According to r²SCAN with HSE06 band edges, the Na_Ba defect in PbCl2-type BaF2 (remark: further charges may be stable) has a charge-state transition level (0/−) referenced to the VBM of 2.38 eV and a charge-state transition level (0/−) under the CBM of 6.74 eV.
At the HSE level, the v_Sr defect in SrHfSi3O9 (P-6c2) (remark: further charges may be stable) shows a charge-state transition level (−/2−) referenced to the VBM of 0.88 eV and a charge-state transition level (−/2−) under the CBM of 5.66 eV.
According to HSE, Ca on Y's site next to Hf on Y's site in cubic Y2O3 (Ia-3) (remark: at or just beyond a band edge in HSE06) has a charge-state transition level (−/2−) referenced to the VBM of 5.77 eV and a charge-state transition level (−/2−) under the CBM of -0.11 eV.
At the HSE level, the Va_Mg defect in Mg3V2O8 (R-3m) shows a charge-state transition level (0/2−) referenced to the VBM of 1.40 eV and a charge-state transition level (0/2−) under the CBM of 3.58 eV.
According to HSE, the Cl_O defect in Ca3SiO (Imma) has a charge-state transition level (+/0) referenced to the VBM of 0.59 eV and a charge-state transition level (+/0) under the CBM of 0.00 eV.
At the HSE level, the C_O defect in YScO2(O2) (Cm) (site 2a at 0.78 0 0.66) (remark: further charges may be stable) shows a charge-state transition level (2+/0) referenced to the VBM of 3.17 eV, a charge-state transition level (2+/0) under the CBM of 2.28 eV, a charge-state transition level (0/−) referenced to the VBM of 3.84 eV, a charge-state transition level (0/−) under the CBM of 1.61 eV, a charge-state transition level (−/2−) referenced to the VBM of 3.99 eV and a charge-state transition level (−/2−) under the CBM of 1.46 eV.
At the HSE level, the H_i defect in NaS2 (I-42d) shows a charge-state transition level (+/0) referenced to the VBM of 1.21 eV, a charge-state transition level (+/0) under the CBM of 1.89 eV, a charge-state transition level (0/−) referenced to the VBM of 1.31 eV and a charge-state transition level (0/−) under the CBM of 1.78 eV.
At the r²SCAN with HSE06 band edges level, the H_i defect in ScO2 (C2/m) shows a charge-state transition level (+/−) referenced to the VBM of 3.32 eV and a charge-state transition level (+/−) under the CBM of 2.00 eV.
According to HSE, the v_Cu defect in LaBiCu2O2Se2 (P4mm) has a charge-state transition level (0/−) referenced to the VBM of 0.01 eV and a charge-state transition level (0/−) under the CBM of 1.00 eV.
According to HSE, the Ni_W defect in Ca3WO6 (R-3) (site 3a at 0 0 0) has a charge-state transition level (3−/4−) referenced to the VBM of 4.39 eV and a charge-state transition level (3−/4−) under the CBM of 0.49 eV.
At the r²SCAN+rVV10 with HSE06 band edges level, the H_i defect in BaAg2GeSe4 (I222) shows a charge-state transition level (+/0) referenced to the VBM of 0.00 eV, a charge-state transition level (+/0) under the CBM of 0.92 eV, a charge-state transition level (0/−) referenced to the VBM of 0.04 eV and a charge-state transition level (0/−) under the CBM of 0.89 eV.
At the r²SCAN+rVV10 with HSE06 band edges level, the H_i defect in Li2HPO3·H2O (P21/c) shows a charge-state transition level (+/−) referenced to the VBM of 4.38 eV and a charge-state transition level (+/−) under the CBM of 3.53 eV.
At the HSE level, the Ca_Zr defect in a-O66.67Zr33.33 (mean over sites) (remark: this method failed its lab check; a learned potential made the glass) shows a charge-state transition level (0/−) referenced to the VBM of 2.20 eV, a charge-state transition level (0/−) under the CBM of 3.01 eV, a charge-state transition level (−/2−) referenced to the VBM of 1.18 eV, a charge-state transition level (−/2−) under the CBM of 4.03 eV, a charge-state transition level (0/2−) referenced to the VBM of 1.69 eV and a charge-state transition level (0/2−) under the CBM of 3.52 eV.
At the HSE level, the Cr_Mg defect in Mg2TaN3 (C2/m) (site 2d at 0 0.5 0.5) (remark: further charges may be stable) shows a charge-state transition level (2+/+) referenced to the VBM of 0.03 eV and a charge-state transition level (2+/+) under the CBM of 2.10 eV.
At the DD-RSH-CAM level, the Al_Zn defect in spinel ZnRh2O4 (remark: further charges may be stable) shows a charge-state transition level (+/0) referenced to the VBM of 3.07 eV and a charge-state transition level (+/0) under the CBM of 0.62 eV.
According to r²SCAN with HSE06 band edges, the F_S defect in CaLaGa3S7 (P21) (site 2a at 0.19 0.0 0.11) has a charge-state transition level (+/−) referenced to the VBM of 2.13 eV and a charge-state transition level (+/−) under the CBM of 1.20 eV.
At the HSE level, Al on Sb's site in Sb2O3 (Pccn) (remark: further charges may be stable) shows a charge-state transition level (0/2−) referenced to the VBM of 2.76 eV and a charge-state transition level (0/2−) under the CBM of 0.44 eV.
At the DD-RSH-CAM level, the v_O defect in spinel ZnIn2O4 (Fd-3m) (remark: further charges may be stable) shows a charge-state transition level (2+/+) referenced to the VBM of 3.17 eV, a charge-state transition level (2+/+) under the CBM of 1.00 eV, a charge-state transition level (+/0) referenced to the VBM of 3.51 eV and a charge-state transition level (+/0) under the CBM of 0.66 eV.
According to HSE, interstitial H in BeCN2 (I-42d) has a charge-state transition level (+/−) referenced to the VBM of 2.94 eV and a charge-state transition level (+/−) under the CBM of 2.87 eV.
At the HSE level, the Si_Mg defect in CaMgSi2O6 (C2/c) (remark: further charges may be stable) shows a charge-state transition level (2+/0) referenced to the VBM of 4.71 eV and a charge-state transition level (2+/0) under the CBM of 1.79 eV.
At the DD-RSH-CAM level, the N_O defect in pectolite (NaCa2Si3O8(OH)) (site 2i at 0.23 0.59 0.6) shows a charge-state transition level (0/−) referenced to the VBM of 4.80 eV and a charge-state transition level (0/−) under the CBM of 4.47 eV.
According to r²SCAN+rVV10 with HSE06 band edges, the F_Se defect in Sr5SeS4 (C2/m) (remark: further charges may be stable) has a charge-state transition level (+/0) referenced to the VBM of 3.24 eV and a charge-state transition level (+/0) under the CBM of 0.05 eV.
At the r²SCAN with HSE06 band edges level, Er on Ca's site in CaZn3O4 (Cm) (remark: 4f levels left out) shows a charge-state transition level (+/0) referenced to the VBM of 2.98 eV and a charge-state transition level (+/0) under the CBM of 0.04 eV.
According to DD-RSH-CAM, the O_N defect in Be2PN3 (Cmc21) (site 8b at 0.16 0.17 0.38) has a charge-state transition level (+/−) referenced to the VBM of 5.47 eV and a charge-state transition level (+/−) under the CBM of 1.85 eV.
At the r²SCAN+rVV10 with HSE06 band edges level, the Al_Ge defect in PdGeSeS2 (C2/m) shows a charge-state transition level (0/−) referenced to the VBM of 0.14 eV and a charge-state transition level (0/−) under the CBM of 1.91 eV.
According to HSE, the Si_Ga defect in La2CuGaSe5 (Cmc21) has a charge-state transition level (+/0) referenced to the VBM of 1.39 eV and a charge-state transition level (+/0) under the CBM of 0.01 eV.
At the r²SCAN with HSE06 band edges level, the v_Al defect in Ag2Al2SeS3 (C2) shows a charge-state transition level (3+/2+) referenced to the VBM of 0.09 eV, a charge-state transition level (3+/2+) under the CBM of 2.83 eV, a charge-state transition level (2+/+) referenced to the VBM of 0.25 eV, a charge-state transition level (2+/+) under the CBM of 2.66 eV, a charge-state transition level (+/0) referenced to the VBM of 0.84 eV and a charge-state transition level (+/0) under the CBM of 2.08 eV.
At the r²SCAN+rVV10 with HSE06 band edges level, the v_S defect in KTbS2 (R-3m) (remark: further charges may be stable; 4f levels left out) shows a charge-state transition level (2+/+) referenced to the VBM of 1.81 eV, a charge-state transition level (2+/+) under the CBM of 1.38 eV, a charge-state transition level (+/0) referenced to the VBM of 2.80 eV and a charge-state transition level (+/0) under the CBM of 0.40 eV.
According to r²SCAN with HSE06 band edges, the Nb_Hf defect in t-HfO2 has a charge-state transition level (0/−) referenced to the VBM of 4.37 eV and a charge-state transition level (0/−) under the CBM of 2.00 eV.
At the r²SCAN+rVV10 with HSE06 band edges level, the K_Ba defect in Ba2GeSb4S10 (P42/mbc) shows a charge-state transition level (+/−) referenced to the VBM of 0.22 eV and a charge-state transition level (+/−) under the CBM of 1.64 eV.
At the HSE level, the C_As defect in Be2SnSiAs4 (I-4) shows a charge-state transition level (0/−) referenced to the VBM of 0.03 eV and a charge-state transition level (0/−) under the CBM of 1.28 eV.
At the HSE level, Sn vacancy in rutile SnO2 (P42/mnm) (remark: the host may rearrange around v_Sn(-1); v_Sn can rearrange into a lower defect) shows a charge-state transition level (−/3−) referenced to the VBM of 2.26 eV and a charge-state transition level (−/3−) under the CBM of 0.58 eV.